When BaHfAs2O8 (space group C2/m) is calculated with GGA-PBEsol, the cell volume is 378.5 Å³ and the number of atoms in the cell is 24.

When Gd3Si2S8Br (space group C2/c) is calculated with PBE+U, the cell volume (Z = 4) is 1280 Å³.

We ran MACE-MPA-0 (machine-learned potential) on nickel monosilicide (space group Fm-3m) and found that its cell volume (Z = 4) is 105.4 Å³.

When Ca6S5Se (space group C2/m) is calculated with r²SCAN, the cell volume (24 atoms) is 566.3 Å³ and the volume per atom is 23.60 Å³.

We ran PBE+U on GdCrB4 (space group Pbam) and found that its cell volume (Z = 4) is 239.8 Å³.

When Ag3Ir5S9 (space group C2/m) is calculated with HSE, the cell volume (68 atoms) is 1285 Å³.

When La4Y2O9 (space group C2/m) is calculated with GGA-PBEsol, the cell volume (30 atoms) is 450.0 Å³.

When Mn2FeGaN (space group P4/mmm) is calculated with rMS-RPBEl, the cell volume is 58.72 Å³, the number of formula units Z is 1 and the volume per atom is 11.74 Å³.

We ran r²SCAN on YMn2Si2 (space group I4/mmm) and found that its cell volume is 158.0 Å³ and its number of atoms in the cell is 10.

We ran GGA-PBE on Pb3ZnSSe3 (space group R3m) and found that its cell volume (hexagonal axes) is 782.9 Å³ and its number of atoms in the cell is 24.

We ran PET-OMat-S+D3(BJ) (machine-learned potential) on In4P2AsSb (space group P3m1) and found that its cell volume is 228.4 Å³, its number of formula units Z is 1 and its volume per atom is 28.55 Å³.

When HfSiN2O (space group Cm) is calculated with GGA-PBE, the cell volume is 288.2 Å³, the number of atoms in the cell is 20 and the volume per atom is 14.41 Å³.